First-principles data

We ran B3PW91 on a neutral O interstitial in In7AlN8 in P3m1 (48-atom cell) and found that its calculated widest DOS gap near the Fermi level EF is 1.361 eV and its calculated ε(lowest unoccupied) − ε(highest occupied) is 1.361 eV.
We ran HSE12s on Re substituting for Zr in reidite (ZrSiO4) in I41/a (1 in 8) (remark: doubtful) and found that its calculated widest DOS gap near the Fermi level EF is 3.289 eV. Measurements on undoped ZrSiO4 (amorphous) find a band gap of 6.0 eV.
We ran TASK on CuPN2 in I-42d and found that its calculated widest DOS gap near the Fermi level EF is 2.341 eV and its calculated ε(lowest unoccupied) − ε(highest occupied) is 2.341 eV.
When a selenium substitutional on phosphorus (Se_{P}) in MgP4Si2Zn in I-4, No. 82 (1 out of 16) is calculated with HSE06, the calculated widest DOS gap near the Fermi level EF is 1.832 eV and the calculated ε(lowest unoccupied) − ε(highest occupied) is 0.000 eV.